Compound; Space group; Case; Functional; Average lattice thermal conductivity at 300 K (r2SCAN+rVV10) [W/mK]; Smallest principal value of the lattice thermal conductivity tensor at 300 K from the Boltzmann transport equation with r²SCAN [W/mK]; Ratio of κL in the most conductive direction to that in the least conductive at 300 K (Boltzmann transport, r²SCAN); Average phonon linewidth-to-frequency ratio at 300 K from the Boltzmann transport equation with r2SCAN [%]; Fraction of the phonon thermal conductivity carried by interband tunneling at 300 K (r2SCAN BTE) [%]
NaGaTe2; I4/mcm; temperature: 300; Boltzmann equation in r²SCAN+rVV10; 1.07; 0.56; 3.74; 5.57; 10.38